Calculated properties

SiC (polytype 4H, dopant Al, dopant concentration 10^20.1/cm³, growth temp. 2200 °C, anion share 1); VASP (PBEsol with hybrid band edges); log10 of the holes per cm³: 17.72; acceptor level: 0.354 eV; log10 of the compensating charge per cm³: 17.64; supersaturation: -0.206 eV